Simulation summary

At the r2SCAN+rVV10 level, RuI₂Br (Ama2, No. 40) shows a total magnetic moment of 1.0 μB per formula unit.
According to MS-B86bl, Fe5Pt2PdNi2 (P4/mmm) (remark: another spin order may be lower) has a net moment of 16.96 μB/formula unit.
According to DFT-r2SCAN, La₅Ru₁₉P₁₂ (P6̄2m, No. 189) has a net magnetic moment of 0.00 μB/formula unit.
According to r2SCAN+U, Ba₂FeRuO₆ (R3̄m, No. 166) has a net magnetic moment of 0.00 μB per formula unit.